Rb2PtCl6 in Fm-3m | r2SCAN+rVV10 | cell volume V (Z = 4) 947.9 Å³
Li2ZrBr6 in P-31m, #162 | rev-vdW-DF2 | unit cell volume (9 atoms) 239.8 Å³
cubic titanium monocarbide | GGA-PBE | unit cell volume (Z = 4) 81.50 Å³
SrTaCu2As3 in Pnna, #52 | r2SCAN meta-GGA | volume of the unit cell 598.6 Å³ | number of atoms in the cell 28
ordered Mg0.25Zn0.75S0.5Te0.5 in C2, #5 | MACE-MPA-0 (machine-learned potential) | cell volume V 406.9 Å³ | number of atoms in the cell 16 | volume per atom 25.43 Å³
trirutile-type manganese antimonate | r2SCAN meta-GGA (remark: not the ground state) | unit cell volume 210.4 Å³ | number of formula units Z 2 | volume per atom 11.69 Å³
KCuMnBr5 in C2/c, #15 | r2SCAN+U+rVV10 | unit cell volume (Z = 4) 929.3 Å³
Li4MgAu in P6/mmm, #191 | r2SCAN meta-GGA | unit cell volume 100.9 Å³ | number of formula units Z 1
CsNa2Bi in Fm-3m | SOGGA | unit-cell volume 531.1 Å³ | number of formula units Z 4
SnZnSeTe in Pm | PET-OMAD-S (machine-learned potential) | volume of the unit cell 111.2 Å³ | number of atoms in the cell 4
quartz (silicon dioxide) in P3221, #154 | MACE-MPA-0 (machine-learned potential) | cell volume (Z = 3) 120.3 Å³ | volume per atom 13.37 Å³
gallium trihydride in Fd-3m, #227 | PET-OMat-S (machine-learned potential) | unit cell volume 813.1 Å³ | number of formula units Z 16
Ca2CdO3 in Cmcm | r2SCAN meta-GGA | conventional cell volume 383.0 Å³ | number of formula units Z 4
Cd2Zn4S3Se3 in P3m1 | PET-MAD-S 1.6 (machine-learned potential) | cell volume V (Z = 1) 275.8 Å³ | volume per atom 22.98 Å³
Cu2TeSe in P3m1, #156 | MACE-MPA-0 (machine-learned potential) | unit cell volume 273.0 Å³ | number of formula units Z 3
SnO2 in P42/nmc | PET-OMat-S (machine-learned potential) | cell volume (Z = 2) 71.55 Å³
ZnGaBS4 in P222, #16 | r2SCANh | conventional cell volume 127.3 Å³ | number of atoms in the cell 7 | volume per atom 18.19 Å³
Ga4PN3 in Cm, #8 | GGA-PBEsol | unit-cell volume 213.4 Å³ | number of formula units Z 2
alpha-GeTe in R3m | r2SCAN meta-GGA | unit cell volume (hexagonal axes, Z = 3) 166.0 Å³ | volume per atom 27.67 Å³
Sr2AuO2Cl in R-3m | MACE-MPA-0 (machine-learned potential) | unit-cell volume (hexagonal axes, Z = 3) 409.2 Å³ | volume per atom 22.73 Å³
SrMn(PO4)2 in P-3, #147 | r2SCAN+U | unit-cell volume 141.5 Å³ | number of atoms in the cell 12 | volume per atom 11.79 Å³
potassium chloride | PBEsol+D3 | cell volume V 244.1 Å³ | number of formula units Z 4
P2Te3O11 in P21/c, #14 | r2SCANh | unit-cell volume (64 atoms) 897.9 Å³
ScAgSSe in R-3m, #166 | HSE06 hybrid DFT | unit-cell volume (hexagonal axes) 506.1 Å³ | number of atoms in the cell 24